At the r2SCAN shifted to the HSE06 gap level, Cd2InO6Pa (R3, #146) shows a long-wavelength refractive index of 2.05, an ε∞ of 4.20, a refractive index at 589 nm of 2.10, a long-wavelength birefringence of 0.033, an optical birefringence at 589 nm of 0.036 and an Abbe number Vd of 30.
According to r2SCAN shifted to the HSE06 gap, HoSF (P4/nmm) has a long-wavelength refractive index of 2.31, an ε∞ of 5.36, a refractive index at 589 nm of 2.42, a long-wavelength birefringence of 0.188, an optical birefringence at 589 nm of 0.244 and a direct optical absorption onset E_onset at 1 μm⁻¹ of 2.66 eV.
At the r2SCAN+rVV10 shifted to the HSE06 gap level, C16H14CoN2O5 (P-1, #2) shows a long-wavelength refractive index of 1.78, an ε∞ of 3.19, a refractive index at 589 nm of 1.84, a long-wavelength birefringence of 0.375, an optical birefringence at 589 nm of 0.434 and an Abbe number Vd of 18.
According to r2SCAN+rVV10 shifted to the HSE06 gap, C8H20N14Ni (P-1, #2) has a long-wavelength refractive index of 1.79, an ε∞ of 3.20, a refractive index at 589 nm of 1.87, a long-wavelength birefringence of 0.413, an optical birefringence at 589 nm of 0.490 and a direct optical absorption onset E_onset at 1 μm⁻¹ of 2.38 eV.
At the r2SCAN shifted to the HSE06 gap level, wurtzite LaN shows a long-wavelength refractive index of 2.48, an ε∞ of 6.15, a refractive index at 589 nm of 2.65, a long-wavelength birefringence of 0.068, an optical birefringence at 589 nm of 0.091 and a direct optical absorption onset E_onset at 1 μm⁻¹ of 2.65 eV.
According to r2SCAN+U shifted to the HSE06 gap, Sc2V4O9 (P2/c) has a long-wavelength refractive index of 2.25, an ε∞ of 5.05, a refractive index at 589 nm of 2.41, a long-wavelength birefringence of 0.061, an optical birefringence at 589 nm of 0.128 and a direct optical absorption onset E_onset at 1 μm⁻¹ of 2.41 eV.
According to r2SCAN+U+rVV10 shifted to the HSE06 gap, NaMnI3 (P21/m) has a long-wavelength refractive index of 2.04, an ε∞ of 4.17, a refractive index at 589 nm of 2.12, a long-wavelength birefringence of 0.045, an optical birefringence at 589 nm of 0.054 and an Abbe number Vd of 20.
At the r2SCAN+rVV10 shifted to the HSE06 gap level, Ba3Bi2O (Pbam, #55) shows a long-wavelength refractive index of 3.07, an ε∞ of 9.41, a refractive index at 589 nm of 3.33, a long-wavelength birefringence of 0.477, an optical birefringence at 589 nm of 0.251 and a direct optical absorption onset E_onset at 1 μm⁻¹ of 1.03 eV.
According to r2SCAN+rVV10 shifted to the HSE06 gap, Al3Cl12Ho (P3_112, #151) has a long-wavelength refractive index of 1.63, an ε∞ of 2.66, a refractive index at 589 nm of 1.65, a long-wavelength birefringence of 0.009, an optical birefringence at 589 nm of 0.010 and an Abbe number Vd of 48.
In experiments on As2Se2S (amorphous), the refractive index is 2.7 (at 1550 nm). According to r2SCAN+rVV10 shifted to the HSE06 gap, As2Se2S (R-3m) has a long-wavelength refractive index of 5.01, an ε∞ of 25.1, a refractive index at 589 nm of 6.59, a long-wavelength birefringence of 0.717, an optical birefringence at 589 nm of 1.544 and a direct optical absorption onset E_onset at 1 μm⁻¹ of 1.07 eV.
In experiments on As2Cu3O8 (lammerite, P21/c), the refractive index is 1.9 (at 589 nm). According to r2SCAN shifted to the HSE06 gap, As2Cu3O8 (P-1, #2) has a long-wavelength refractive index of 1.91, an ε∞ of 3.64, a refractive index at 589 nm of 1.96, a long-wavelength birefringence of 0.191, an optical birefringence at 589 nm of 0.227 and an Abbe number Vd of 24.
At the r2SCAN+rVV10 shifted to the HSE06 gap level, BiLiO2 (P4/nmm, #129) shows a long-wavelength refractive index of 2.58, an ε∞ of 6.68, a refractive index at 589 nm of 2.64, a long-wavelength birefringence of 0.573, an optical birefringence at 589 nm of 0.558 and a direct optical absorption onset E_onset at 1 μm⁻¹ of 1.68 eV.
According to r2SCAN+rVV10 shifted to the HSE06 gap, Tl2ZnGeCl6 (R-3) has a long-wavelength refractive index of 2.16, an ε∞ of 4.67, a refractive index at 589 nm of 2.26, a long-wavelength birefringence of 0.024, an optical birefringence at 589 nm of 0.028 and an Abbe number Vd of 15.
According to r2SCAN+rVV10 shifted to the HSE06 gap, CdCsNdTe3 (Cmcm, #63) has a long-wavelength refractive index of 2.54, an ε∞ of 6.47, a refractive index at 589 nm of 2.86, a long-wavelength birefringence of 0.149, an optical birefringence at 589 nm of 0.301 and a direct optical absorption onset E_onset at 1 μm⁻¹ of 2.30 eV.
At the r2SCAN+rVV10 shifted to the HSE06 gap level, FrRb2H3 (P-3m1) shows a long-wavelength refractive index of 1.69, an ε∞ of 2.87, a refractive index at 589 nm of 1.76, a long-wavelength birefringence of 0.003, an optical birefringence at 589 nm of 0.006 and an Abbe number Vd of 14.
According to r2SCAN shifted to the HSE06 gap, LaNbRh2Sb2 (Pmn21) has a long-wavelength refractive index of 4.18, an ε∞ of 17.5, a refractive index at 589 nm of 5.31, a long-wavelength birefringence of 0.115, an optical birefringence at 589 nm of 0.227 and a direct optical absorption onset E_onset at 1 μm⁻¹ of 1.29 eV.
At the r2SCAN shifted to the HSE06 gap + spin-orbit coupling level, FrAtBr2 (R-3m) shows a long-wavelength refractive index of 2.02, an ε∞ of 4.10, a refractive index at 589 nm of 2.14, a long-wavelength birefringence of 0.631, an optical birefringence at 589 nm of 0.787 and a direct optical absorption onset E_onset at 1 μm⁻¹ of 2.61 eV.
According to r2SCAN+rVV10 shifted to the HSE06 gap, C15H16N2O4 (P-1, #2) has a long-wavelength refractive index of 1.76, an ε∞ of 3.09, a refractive index at 589 nm of 1.80, a long-wavelength birefringence of 0.350, an optical birefringence at 589 nm of 0.384 and an Abbe number Vd of 25.
At the r2SCAN+rVV10 shifted to the HSE06 gap level, At2Gd2Ge (P-3m1, #164) shows a long-wavelength refractive index of 3.43, an ε∞ of 11.7, a refractive index at 589 nm of 2.63, a long-wavelength birefringence of 0.741, an optical birefringence at 589 nm of 1.308 and a direct optical absorption onset E_onset at 1 μm⁻¹ of 0.90 eV.
At the r2SCAN shifted to the HSE06 gap level, Rb2KPb2F7 (C2/m) shows a long-wavelength refractive index of 1.59, an ε∞ of 2.52, a refractive index at 589 nm of 1.61, a long-wavelength birefringence of 0.015, an optical birefringence at 589 nm of 0.015 and an Abbe number Vd of 34.
Experiment gives Fe2NiO4 (spinel, Fd-3m) an electronic permittivity of 7 (at 5000 nm, real part at about 5 um, above lattice modes, infrared optical constants). Experiment gives Fe2NiO4 (trevorite, Fd-3m) a refractive index of 2.3 (at 589 nm). According to r2SCAN+U shifted to the HSE06 gap, inverse spinel Fe2NiO4 (Imma, #74) has a long-wavelength refractive index of 2.26, an ε∞ of 5.10, a refractive index at 589 nm of 2.39, a long-wavelength birefringence of 0.070, an optical birefringence at 589 nm of 0.095 and an Abbe number Vd of 12.
According to r2SCAN shifted to the HSE06 gap, ordered Sr0.8Ca0.2H2 (R-3m, #166) has a long-wavelength refractive index of 1.80, an ε∞ of 3.22, a refractive index at 589 nm of 1.85, a long-wavelength birefringence of 0.001, an optical birefringence at 589 nm of 0.002 and a direct optical absorption onset E_onset at 1 μm⁻¹ of 4.06 eV.
According to r2SCAN+rVV10 shifted to the HSE06 gap, C13H17NOS (P-1, #2) has a long-wavelength refractive index of 1.75, an ε∞ of 3.06, a refractive index at 589 nm of 1.79, a long-wavelength birefringence of 0.143, an optical birefringence at 589 nm of 0.164 and an Abbe number Vd of 24.
According to r2SCAN+U+rVV10 shifted to the HSE06 gap, Ca2I6Mn (R-3, #148) has a long-wavelength refractive index of 2.01, an ε∞ of 4.03, a refractive index at 589 nm of 2.07, a long-wavelength birefringence of 0.029, an optical birefringence at 589 nm of 0.034 and an Abbe number Vd of 22.
At the r2SCAN+U shifted to the HSE06 gap level, Cr3MgO12Y4 (P-1, #2) shows a long-wavelength refractive index of 2.13, an ε∞ of 4.55, a refractive index at 589 nm of 2.18, a long-wavelength birefringence of 0.132, an optical birefringence at 589 nm of 0.212 and a direct optical absorption onset E_onset at 1 μm⁻¹ of 1.80 eV.
At the r2SCAN shifted to the HSE06 gap level, BaCaGeO4 (P2_1/m, #11) shows a long-wavelength refractive index of 1.76, an ε∞ of 3.11, a refractive index at 589 nm of 1.79, a long-wavelength birefringence of 0.055, an optical birefringence at 589 nm of 0.057 and an Abbe number Vd of 48.
At the r2SCAN shifted to the HSE06 gap level, Na2HgS2 (Pbca) shows a long-wavelength refractive index of 2.08, an ε∞ of 4.35, a refractive index at 589 nm of 2.18, a long-wavelength birefringence of 0.379, an optical birefringence at 589 nm of 0.438 and an Abbe number Vd of 15.
According to r2SCAN+rVV10 shifted to the HSE06 gap, Sr2Cu2ThSe5 (C2/m) has a long-wavelength refractive index of 2.67, an ε∞ of 7.12, a refractive index at 589 nm of 2.90, a long-wavelength birefringence of 0.135, an optical birefringence at 589 nm of 0.144 and a direct optical absorption onset E_onset at 1 μm⁻¹ of 1.53 eV.
Measurements on O2Ti (phase not stated) find a refractive index of 2.71 (polymorph). Measurements on O2Ti (rutile, P42/mnm) find an electronic permittivity of 7 (single crystal, direction not clearly stated) and a size of the birefringence of 0.279 (single crystal, at 650 nm). According to r2SCAN shifted to the HSE06 gap, O2Ti (Pnma, #62) has a long-wavelength refractive index of 1.92, an ε∞ of 3.68, a refractive index at 589 nm of 1.97, a long-wavelength birefringence of 0.043, an optical birefringence at 589 nm of 0.047 and an Abbe number Vd of 23.
At the r2SCAN shifted to the HSE06 gap level, AsClO2Pb (P2_12_12_1, #19) shows a long-wavelength refractive index of 2.07, an ε∞ of 4.29, a refractive index at 589 nm of 2.14, a long-wavelength birefringence of 0.035, an optical birefringence at 589 nm of 0.038 and an Abbe number Vd of 23.
According to r2SCAN+rVV10 shifted to the HSE06 gap, Rb3Ca2PaS6 (C2/m) has a long-wavelength refractive index of 2.07, an ε∞ of 4.29, a refractive index at 589 nm of 2.16, a long-wavelength birefringence of 0.052, an optical birefringence at 589 nm of 0.067 and an Abbe number Vd of 16.
At the r2SCAN shifted to the HSE06 gap level, B2CaS6Sn (R-3, #148) shows a long-wavelength refractive index of 2.47, an ε∞ of 6.12, a refractive index at 589 nm of 2.93, a long-wavelength birefringence of 0.416, an optical birefringence at 589 nm of 0.861 and a direct optical absorption onset E_onset at 1 μm⁻¹ of 2.09 eV.